| formula | symmetry | functional | total magnetic moment [μB/formula unit] |
|---|---|---|---|
| lithium aluminum disulfide | P41212 | HSE | 0.00 |